LaZr<sub>8</sub> (I4/mmm) was studied in r2SCAN, where its average volume per atom equals 24.3 Å³/atom. Within PBEsol, LiBaH<sub>3</sub> (Pm-3m) is found to have an average volume per atom of 12.3 Å³/atom. C<sub>O</sub> in alpha-MoO<sub>3</sub> (Pnma) (site 4c at 0.09 0.25 0.52) was studied in r²SCAN+rVV10 with HSE06 band edges, where its N<sub>unpaired</sub> (q = +3) equals 1, its N<sub>unpaired</sub> (q = +2) equals 0.00 and its N<sub>unpaired</sub> (q = +1) equals 1. Within r2SCAN, Ti<sub>2</sub>NiPdGe<sub>2</sub> (Pm) is found to have an avg. Bader charge (Ti) of 1.49 e, an avg. Bader charge (Ni) of -0.92 e, an avg. Bader charge (Pd) of -1.23 e and an avg. Bader charge (Ge) of -0.41 e. Within PBEsol+SOC, Pt<sub>6</sub>Ga<sub>8</sub>Si (R-3) is found to have an average DOS within approximately ±0.4 eV of the Fermi level of 0.214 states/eV per atom. Within r²SCAN with spin–orbit coupling, p-type conduction in Ba<sub>3</sub>Mg<sub>2</sub>Cu<sub>2</sub>Sb<sub>4</sub> (P-3m1) (remark: The undoped crystal's own electrons and holes change the coefficient by 10 μV/K or more up to 10¹⁹ per cm³ at 600 K and up to 10¹⁹ at 900 K, and the second set's often at heavier doping and lower temperature too. Those values hang on the gap, and on giving electrons and holes the same relaxation time. r2SCAN usually makes a gap too narrow. HSE06 gives these bands a gap of 0.56 eV) is found to have a (PF/τ)_max (600 K, abs(S) ≥ 100 μV/K) of 6.4 ×10¹⁰ W/(m K² s) and a (PF/τ)_max (900 K, abs(S) ≥ 100 μV/K) of 14 ×10¹⁰ W/(m K² s). Experimentally, unstrained ZnTiO3 (ilmenite, R-3) has a static permittivity of 21 (ceramic, microwave, about 10 GHz). ilmenite-type ZnTiO<sub>3</sub> (R-3) (+2.25% uniaxial strain along [0001], other dimensions held) was studied in r²SCAN+D3(BJ)-ATM, where its low-frequency dielectric constant equals 25.5. NiPtBi<sub>4</sub> (P2/m) was studied in r²SCAN+rVV10, where its reflectance at a wavelength of 450 nm equals 62 %, its reflectance at a wavelength of 550 nm equals 66 %, its reflectance at a wavelength of 633 nm equals 63 % and its reflectance at a wavelength of 650 nm equals 63 %.